Simulation summary

r2SCAN gives trigonal O6 Sr1 Te1 Zr1 [P312] a highest phonon frequency of 719 cm-1, a highest longitudinal phonon frequency at gamma of 719 cm-1, a mean phonon frequency of 364 cm-1, a Debye temperature of the mean phonon frequency of 698 K, a widest phonon gap of 69 cm-1 and a zero point energy of 67.7 meV/atom.
PBEsol+DMFT predicts that orthorhombic Nb2 Pd1 [Fmmm] has a largest lasting moment of a d shell in the paramagnet of 0.028 μB, a largest instantaneous moment of a d shell of 1.744 μB and a mass enhancement of the quasiparticles of 1.109.
r2SCAN gives orthorhombic Ge4 Pt4 Y3 [Immm] a bulk modulus of 142 GPa.
r2SCAN predicts that rhombohedral Al1 Cr2 S6 V1 [R3] has a net moment of 0.80 μB per atom.
r2SCAN predicts that monoclinic Li2 Se3 U1 [C2/m] has a magnetisation of 0.17 T and a spin polarisation at Fermi level of 100 %.
r2SCAN predicts that cubic Ca3 Cu6 Zn2 [Im-3m] has a colour CIELAB (L*) of 83, a colour CIELAB (a*) of 3, a colour CIELAB (b*) of 10 and a colour CIELAB (C*) of 11.
r2SCAN gives orthorhombic Rh5 Si3 [Pbam] a mean Bader basin volume (Rh) of 15.5 Å³ and a mean Bader basin volume (Si) of 9.4 Å³.
r2SCAN+rVV10 predicts that orthorhombic Pb2 Se3 Tl1 [Immm] has a density of 8.35 g/cm³, an energy above competing phases of 27 meV/atom, a cohesive energy of 3.32 eV/atom and a states at Fermi level of 0.29 per eV per atom.
r2SCAN gives orthorhombic Ca2 Ir1 P2 Pd1 [Pmc2_1] an absorption of a small sphere in water (400 to 700 nm) of 15 μm²/μm³ and an absorption of a small sphere in water (700 to 1350 nm) of 3.9 μm²/μm³.
HSE06 gives monoclinic C7H3N2O6Rb [C2/c] a calculated least direct gap of 3.27 eV and a calculated band gap with spin-orbit coupling of 3.27 eV.
HSE06+SOC predicts that free holes in G-La2Si2O7 [P2_1/c] (remark: The holes are so heavy that they may hop rather than move in bands, which the calculation assumes) has a Seebeck coefficient at 600 K (doping 1e+18 per cm³) of 799 μV/K, a Seebeck coefficient at 600 K (doping 1e+19 per cm³) of 601 μV/K, a Seebeck coefficient at 600 K (doping 1e+20 per cm³) of 403 μV/K and a Seebeck coefficient at 600 K (doping 1e+21 per cm³) of 204 μV/K.
r2SCAN and r2SCAN+rVV10 predicts that InAlSb2 [P-4m2] (remark: signs depend on the cell's orientation) has an ions' part of the Pockels coefficient (r51) of -0.45 pm/V and an ions' part of the Pockels coefficient (r13) of -0.88 pm/V.
MGGAC gives the hexagonal Ga1 Pt1 Sr1 (11-20) surface [P-6m2] (slab thickness = 4.3 Å) (remark: doubtful) a density of states within about 0.2 eV of the Fermi level of 0.470 states/eV per atom.
r2SCAN predicts that BaAu2In5 [C2/m] has an elastic constant (C46) of -4.4 GPa.
r2SCAN+rVV10 predicts that triclinic C10H8N2O4S [P-1] has a bulk modulus of 18 GPa.
r2SCAN predicts that rhombohedral Ga2 Ir1 Sc4 Zn1 [R-3m] has a states at the Fermi level per eV per atom of its element (Sc 3d) of 0.48, a states at the Fermi level per eV per atom of its element (Ir 5d) of 0.48, a states at the Fermi level per eV per atom of its element (Zn 3d) of 0.009, a states at the Fermi level per eV per atom of its element (Ga 4s) of 0.040 and a states at the Fermi level per eV per atom of its element (Ga 4p) of 0.19.
r2SCAN predicts that tetragonal Nb1 Pt14 W1 [P4/mmm] has a nearest neighbours (Pt–Pt) of 2.74 Å, a nearest neighbours (W–Pt) of 2.74 Å and a nearest neighbours (Nb–Pt) of 2.75 Å.
r2SCAN gives ZnBeS2 [R3m] an electron Frohlich coupling of 0.710, an electron polaron binding of 40 meV, an electron polaron mass of 0.46 m_e, a hole Frohlich coupling of 0.933, a hole polaron binding of 53 meV and a hole polaron mass of 0.82 m_e.
r2SCAN predicts that Ge substituting for Al in tetragonal Al1 Co1 Ir1 Pt1 [P4mm] (Ge doping level: 12.5%) has a lattice constant a of 2.810 Å, a lattice constant c of 6.901 Å, a mean distance from the doped site to its 12 nearest neighbours of 2.681 Å and a change in volume per atom of 0.555 %.
LDA predicts that tetragonal In1 Ni1 Sn1 [I4/mmm] has a density of states within about 0.2 eV of the Fermi level of 0.377 states/eV per atom.
r2SCAN predicts that tetragonal As2 Nb1 Si2 Ti1 [P4mm] has a density of states within about 0.2 eV of the Fermi level of 0.293 states/eV per atom.
r2SCAN gives tetragonal Pt1 Si2 V2 [P4/mbm] a field gradient Vzz (V) of 2.18 ×10²¹ V/m², a field gradient's asymmetry (V) of 0.20, a quadrupole coupling size (V) of 2.74 MHz and a highest NQR line (V) of 0.584 MHz.
HSE06 gives Rh substituting for Ti in melt-quenched amorphous Ti0.3333O0.6667 (mean across sites) (remark: this method failed its lab check; a learned potential made the glass) a transition level above valence band (-2/-3) of 3.50 eV, a transition level below conduction band (-2/-3) of 0.74 eV, a transition level above valence band (-1/-3) of 3.32 eV and a transition level below conduction band (-1/-3) of 0.92 eV.
r2SCAN+rVV10 gives melt-quenched amorphous Si0.4N0.35H0.25 (2.355 g/cm3) (remark: a learned potential made the glass) a harmonic heat capacity (100 K) of 0.212 J/(g K), a harmonic heat capacity (150 K) of 0.378 J/(g K), a harmonic heat capacity (200 K) of 0.534 J/(g K), a harmonic heat capacity (250 K) of 0.673 J/(g K), a harmonic heat capacity (300 K) of 0.793 J/(g K) and a harmonic heat capacity (400 K) of 0.975 J/(g K).
r2SCAN+rVV10 predicts that monoclinic Bi2Se3O10(100) with a cubic TiRu(110) overlayer (remark: this method failed a lab check: work of separation) has a work of separation of 4.24 J/m².
r2SCAN+rVV10 shifted to the HSE06 gap predicts that monoclinic Sn1 Te4 Th1 Tl2 [P2/m] has a refractive index at 589 nm (at 7° from c) of 4.51, a refractive index at 589 nm (along b) of 5.29 and a refractive index at 589 nm (nearly perpendicular to the bc plane) of 5.36.
r2SCAN gives the monoclinic As2 Cd3 Hg1 In2 S4 (010) surface [Pm] a surface energy of 0.45 J/m².
r2SCAN predicts that Pb substituting for Al in orthorhombic Al1 Pd2 Pt1 [Fmmm] (1/8 substitution) has a density of states within about 0.4 eV of the Fermi level of 0.531 states/eV per atom.
r2SCAN predicts that orthorhombic Mg3 Nb2 O8 [Cmce] has a bulk over shear modulus of 1.82, a longitudinal sound speed of 6.81 km/s, a transverse sound speed of 3.83 km/s, a mean sound speed of 4.26 km/s, a Debye temperature of 555 K and a minimum lattice thermal conductivity of 1.5 W/(m K).
r2SCAN gives orthorhombic H1 Mg2 Na1 O7 Se2 [Pnma] a distance to the next valence band of 0.00 eV.
r2SCAN predicts that Y2OsB6 [Pbam] has a reflectance (450 nm) of 45 %, a reflectance (550 nm) of 45 %, a reflectance (633 nm) of 44 % and a reflectance (650 nm) of 44 %.
PBEsol gives InAl2P2Sb [P3m1] a lowest optical phonon at the zone centre (negative if imaginary) of 40.23 cm⁻¹.